Computed values

| Crystal | Symmetry | Method | Effective LO phonon energy ħω_LO [meV] |
|---|---|---|---|
| K4Ru2OCl10 | #139 | r2SCAN+rVV10 and r2SCAN | 18 |
| NaDyS2 | #166 | r2SCAN | 38 |
| Ba3As4 | Fdd2 | r2SCAN+rVV10 and r2SCAN | 17 |